DFT results

When CdHg3MgSe5 (space group No. 44) (under 3 GPa) is calculated with PET-OMAD-S (machine-learned potential), the cell volume per atom is 27 A^3/atom.

We ran DFT (LDA) on a 2D sheet of AlPS4 (space group No. 12) (3-layer stack) and found that its theoretical bandgap is 2.0 eV.

When ZnIn2Po4 (space group No. 82) is calculated with r2SCAN+rVV10, the Zn–Po nearest-neighbor distance is 2.74 Å and the In–Po nearest-neighbor distance is 2.90 Å.

When Si3Ge (space group Fm-3m) is calculated with SCAN+rVV10, the cell volume per atom is 15 A^3/atom.

When Mg2CdZn3Te6 (space group No. 156) is calculated with DFT-PBEsol, the softest optical mode frequency at q = 0 (negative if unstable) is 20.58 1/cm.

We ran r2SCAN+U on Ra4AcMn3O12 (space group No. 166) and found that its resistivity–mean free path product along the worst axis is 150 ×10⁻¹⁶ Ω m² and its current spin polarisation P is 97 %.

We ran DFT (LDA) on Mn2GeIn (space group No. 123) and found that its C12 is 104.3 GPa, its C13 is 103.2 GPa, its C33 is 195.4 GPa, its C44 is 68.44 GPa, its largest atomic spin magnetic moment is 1.751 μ_B and its magnetocrystalline anisotropy energy (positive for an easy axis) is 0.061 meV atom⁻¹.

When Zr on Sc's site in Ag2ScInO4 (space group P-3m1) is calculated with r2SCAN with HSE06 band edges (remark: further charges may be stable), the E(0/+1) - E_VBM is 2.13 eV and the E_CBM - E(0/+1) is 0.05 eV.